Computed values

| compound | symmetry | case | theory | remark | result |
|---|---|---|---|---|---|
| amorphous zinc zirconium germanium oxide (Zr/(Zn+Zr+Ge) = 0.13, Ge/(Zn+Zr+Ge) = 0.09) | - | - | r2SCAN with HSE06's shift | a learned potential made the glass | refractive index at 633 nm 2.027 |
| V3CAs | Cmcm | (130) surface | r²SCAN | - | work function 4.29 eV |
| Au contact to CdS(0001) | - | - | r²SCAN | - | interface energy 0.51 J/m² |
| rhombohedral NiSbO₂ | R3̄m, rhombohedral | - | r2SCAN+U | - | states at the Fermi level 0.20 per eV per atom |
| Ca2Pd6P3 | P-62m | - | r²SCAN | - | colour CIELAB (L*) 77; colour CIELAB (a*) 0.00; colour CIELAB (b*) -1; colour CIELAB (C*) 1 |
| orthorhombic Zr₂P | Pnma, orthorhombic | - | r²SCAN | - | reflectance (450 nm) 46 %; reflectance (550 nm) 49 %; reflectance (633 nm) 53 %; reflectance (650 nm) 54 % |
| tetragonal Cd₂Hg₂ZnS₅ | I4̄m2, tetragonal | - | Stillinger-Weber (force field) | without LO-TO splitting | top optical phonon 429 cm⁻¹ |
| cubic Ti₆IrSn | Pm3̄, cubic | - | r²SCAN | - | field gradient Vzz (Ti) -4.31 ×10²¹ V/m²; field gradient's asymmetry (Ti) 0.38; quadrupole coupling size (Ti) 25.8 MHz; highest NQR line (Ti) 5.44 MHz; field gradient Vzz (Sn) 0.06 ×10²¹ V/m²; field gradient's asymmetry (Sn) 0.00 |
| orthorhombic ScTeBr | Pmmn, orthorhombic | - | r2SCAN+rVV10 | - | band centre from the valence band top (filled shells, Br 4p) -3.67 eV |
| HfScNi4Si4 | Cmmm | - | GGA-PBEsol | - | mean distance from Hf to its 16 nearest neighbours 2.957 Å |
| orthorhombic ZrTa₅ | Cmmm, orthorhombic | - | r²SCAN | - | interband ε2 (0.5 eV) 95; interband ε2 (0.75 eV) 29; interband ε2 (1 eV) 16; interband ε2 (1.25 eV) 12; interband ε2 (1.5 eV) 9.2; interband ε2 (2 eV) 6.2 |
| VFe4AlSi2 | R-3m | (11-20) surface, 3.9 Å film | WC | doubtful | work function 4.50 eV |
| cubic InNb₄S₈ | F4̄3m, cubic | - | r²SCAN | - | colour CIELAB (L*) 65; colour CIELAB (a*) 1; colour CIELAB (b*) -1; colour CIELAB (C*) 1 |
| Y6PdAl | I4/mmm | - | r²SCAN | - | states at the Fermi level per eV per atom of its element (Y 4d) 0.74; states at the Fermi level per eV per atom of its element (Pd 4d) 0.32; states at the Fermi level per eV per atom of its element (Al 3p) 0.40 |
| orthorhombic Zn₃Ga₂Al₃ | Cmcm, orthorhombic | - | r²SCAN | - | electrons per atom (filled shells, Al 3p) 2.4; band centre from the Fermi level (filled shells, Al 3p) -4.25 eV |
| RbPtPb2 | Cmcm | - | r²SCAN | - | calculated band gap 0.00 eV |